We ran GGA-PBEsol on monoclinic Cd3 Pb1 Se2 Sn4 Te6 (Pm) and found that its volume of the unit cell is 457.3 Å³ and its number of atoms in the cell is 16.

We ran PET-OMat-S (machine-learned potential) on tetragonal Ga1 Li2 Te4 Tl1 (I-4) and found that its volume of the unit cell is 529.3 Å³ and its number of formula units Z is 2.